{"compound": "tetragonal YNiZnSi2", "space_group": "#119", "method": "r2SCAN", "resistivity at 300 K of a square wire 8 nm wide in r2SCAN [μΩ cm]": 37.1}
{"compound": "Ca2ReC2", "space_group": "Pnma", "method": "r2SCAN", "resistivity at 300 K of a square wire 8 nm wide in r2SCAN [μΩ cm]": 21.7}
{"compound": "rhombohedral CaTaN2", "space_group": "#166", "method": "r2SCAN", "resistivity at 300 K of a square wire 8 nm wide in r2SCAN [μΩ cm]": 62.1}